Calculated properties

PdCrSbO6 (P4_2nm, No. 102)
functional: r2SCAN+U and PBEsol+U
ε(0): 13.9

Ca3TiTa3N8 (R-3m)
functional: DFT-r2SCAN
Ca 3d partial density of states at the Fermi level per eV per Ca atom: 0.15
Ti 3d partial density of states at the Fermi level per eV per Ti atom: 0.19
Ta 5d partial density of states at the Fermi level per eV per Ta atom: 0.35
N 2p partial density of states at the Fermi level per eV per N atom: 0.058

Na3Tb2TmS6 (C2/m, No. 12)
functional: DFT-r2SCAN
formation energy per atom: -2.15 eV/atom

CmP5 (P2_1/m, No. 11)
functional: r2SCAN shifted to the HSE06 gap
index of refraction along c at a wavelength of 589 nm: 3.66
refractive index along a* (λ = 589 nm): 3.96
index of refraction for b-polarized light (589 nm): 3.96

Th2B2C3 (Pnnm, No. 58)
functional: HSE06+SOC
intrinsic Seebeck coefficient at 600 K with DOS scattering: -19 uV/K
intrinsic Seebeck coefficient at 900 K with DOS scattering: -25 uV/K

KAg2LaCl6 (R3, No. 146)
functional: r2SCAN+rVV10
calculated minimum vertical gap between the valence and conduction bands: 2.94 eV

Zr2V2Ru (I4/mmm, No. 139)
functional: DFT-r2SCAN
Bader volume averaged over Zr sites: 15.0 Å³
Bader volume averaged over V sites: 16.7 Å³
Bader volume averaged over Ru sites: 22.9 Å³

Ba3Pd2Sb3 (Cmcm, No. 63)
functional: r2SCAN+rVV10
formation energy per atom: -1.06 eV/atom

BaIr4In2Sn4 (I-42m, No. 121)
functional: r2SCAN shifted to the HSE06 gap
refractive index n (λ → ∞): 4.58
ε∞: 20.9
refractive index at 589 nm: 4.90
birefringence in the long-wavelength limit: 0.259
birefringence Δn at 589 nm: 0.308
direct-transition absorption onset at α = 1 × 10⁴ cm⁻¹: 0.64 eV

CaZn2Al (Cmcm)
functional: DFT-r2SCAN
mean atomic volume: 19.3 Å³ per atom

MoFe6Al5 (Immm, No. 71)
functional: DFT-r2SCAN
closest Fe–Al contact distance: 2.51 Å
closest Mo–Fe contact distance: 2.56 Å

SnGe3Si6 (I-4m2)
functional: DFT-PBEsol
softest optical mode frequency at q = 0 (negative if unstable): 62.34 cm⁻¹